With r2SCAN meta-GGA, we obtain for BaIr2GeSi (I4mm) a cell volume V (Z = 2) of 209.1 Å³.
Calculations on B20 cobalt monosilicide (P213) with DFT-LDA yield a cell volume V of 82.97 Å³, a number of formula units Z of 4 and a volume per atom of 10.37 Å³.
With r2SCAN meta-GGA, we obtain for ScCuSn (P63mc) a cell volume V (Z = 2) of 114.5 Å³ and a volume per atom of 19.08 Å³.
With GGA-PBEsol, we obtain for SbAgSn2Bi2 (P-6m2) a cell volume V of 158.3 Å³, a number of atoms in the cell of 6 and a volume per atom of 26.38 Å³.
Calculations on Ni4Sn5Ge3 (P-43m) with r2SCAN meta-GGA yield a cell volume V of 219.9 Å³, a number of formula units Z of 1 and a volume per atom of 18.32 Å³.
With r2SCAN meta-GGA, we obtain for MnFe5Rh6 (Cmmm) a cell volume V (24 atoms) of 325.4 Å³.
Calculations on CsRh4Pd4Zn2As4 (P4/mmm) with optB86b-vdW yield a cell volume V (Z = 1) of 271.4 Å³.
With r2SCAN+SOC, we obtain for Al3SeS (P2/m) a cell volume V (Z = 2) of 204.6 Å³.
Calculations on Sr3GaN3 (P63/m) with r2SCAN meta-GGA yield a cell volume V of 268.4 Å³, a number of atoms in the cell of 14 and a volume per atom of 19.17 Å³.
Calculations on Mg5Zn (R32) with PET-OMAD-S (machine-learned potential) yield a cell volume V (hexagonal axes) of 370.9 Å³, a number of formula units Z of 3 and a volume per atom of 20.61 Å³.
Calculations on SbGaSe2Te (Pm) with rev-vdW-DF2 yield a cell volume V (Z = 2) of 282.2 Å³.
Calculations on disodium disilicate (Ccc2) with GGA-PBE yield a cell volume V (Z = 4) of 512.5 Å³.
Calculations on In5Sn (Cmmm) with HSE06 hybrid DFT yield a cell volume V (12 atoms) of 322.1 Å³.
Calculations on Ti2CN (Pmma) with r2SCAN meta-GGA yield a cell volume V (Z = 2) of 78.57 Å³ and a volume per atom of 9.821 Å³.
Calculations on La5CoGe3 (P63/mcm) with GGA-PBE yield a cell volume V (18 atoms) of 507.2 Å³ and a volume per atom of 28.18 Å³.
With SevenNet-l3i5 (machine-learned potential), we obtain for SrRuPb2O6 (P21/c) a cell volume V of 308.2 Å³ and a number of atoms in the cell of 20.